Simulation summary

At the r²SCAN level, the vanadium ruthenium silicide VRuSi [F-43m, No. 216] shows a unit cell volume of 185.0 Å³ and a number of atoms in the cell of 12.

At the mBEEF level, ReCr5 [Cmmm] shows a conventional cell volume of 139.2 Å³ and a number of formula units Z of 2.

According to r²SCAN, Mn3Co2 [C2/c] has a unit cell volume of 203.0 Å³ and a number of formula units Z of 4.

At the rev-vdW-DF2 level, GeSn2C2 [Imm2, No. 44] shows a cell volume V of 353.7 Å³ and a number of formula units Z of 4.

At the HSE06 level, the Hf-Zn-Cu compound Hf4ZnCu [P4/mmm, No. 123] shows a cell volume of 116.8 Å³ and a number of formula units Z of 1.

At the MACE-MPA-0+D3(BJ) (machine-learned potential) level, CdCl2 [R-3m] shows a unit cell volume (hexagonal axes, 9 atoms) of 222.7 Å³.

At the PBEsol level, the calcium zinc phosphide CaZn2P2 [P-3m1, No. 164] shows a unit cell volume (Z = 1) of 92.15 Å³ and a volume per atom of 18.43 Å³.

At the r²SCAN level, Nb3C [Pmn21] shows a unit-cell volume of 1208 Å³, a number of atoms in the cell of 80 and a volume per atom of 15.10 Å³.

According to PBE+D4, chalcopyrite InAgSe2 has a conventional cell volume of 447.3 Å³, a number of formula units Z of 4 and a volume per atom of 27.96 Å³.

According to r²SCAN+U, the bismuth molybdenum oxide Bi2MoO6 [Fmm2, No. 42] has a unit cell volume of 506.5 Å³ and a number of formula units Z of 4.

According to rVV10, VSTe [P3m1, No. 156] has a conventional cell volume (Z = 2) of 137.2 Å³ and a volume per atom of 22.87 Å³.

At the r²SCAN+rVV10 level, Sr2I3Cl [C2/m, No. 12] shows a cell volume of 954.0 Å³ and a number of formula units Z of 4.

According to r²SCAN, the barium tin fluoride BaSn2F6 [C2/c, No. 15] has a unit-cell volume of 623.9 Å³, a number of formula units Z of 4 and a volume per atom of 17.33 Å³.

According to r²SCAN, the lithium germanide LiGe [P-6m2, No. 187] has a cell volume of 32.36 Å³ and a number of formula units Z of 1.

At the r²SCAN+rVV10 level, ZnBe2S3 [Fdd2] shows a cell volume (Z = 16) of 1527 Å³.

At the HSE12 level, Pd2NiSn [P4/nmm] shows a cell volume (8 atoms) of 118.0 Å³.

At the PBE level, the Rh-Co compound RhCo3 [Cmmm, No. 65] shows a volume of the unit cell (Z = 2) of 95.26 Å³ and a volume per atom of 11.91 Å³.

According to PBE, the V-Al compound VAl2 [I4/mmm, No. 139] (remark: not the ground state) has a conventional cell volume (Z = 2) of 89.59 Å³.

According to rVV10, the tungsten molybdenum sulfide WMoS4 [P-6m2, No. 187] has a conventional cell volume of 111.4 Å³, a number of formula units Z of 1 and a volume per atom of 18.56 Å³.

According to r²SCAN+rVV10, V8Pt [I4/mmm] has a volume of the unit cell of 239.1 Å³, a number of formula units Z of 2 and a volume per atom of 13.28 Å³.

At the rigid-ion Morse (force field) level, the barium copper oxide BaCu2O2 [I4_1/amd, No. 141] (remark: doubtful: it relaxed to a cell whose proportions differ from the given one's by over 8%) shows a unit cell volume (Z = 4) of 321.1 Å³ and a volume per atom of 16.05 Å³.

According to PET-OMAD-S (machine-learned potential), the Sr-Y-Ag-In compound SrYAgIn [I-4m2, No. 119] has a volume of the conventional unit cell (8 atoms) of 215.4 Å³.

At the r²SCAN level, the yttrium tungsten carbide YWC2 [Pnma, No. 62] shows a volume of the conventional unit cell of 208.3 Å³ and a number of formula units Z of 4.

According to PBE, the copper zinc titanium sulfide Cu2ZnTiS4 [I-4, No. 82] has a conventional cell volume of 308.4 Å³, a number of atoms in the cell of 16 and a volume per atom of 19.27 Å³.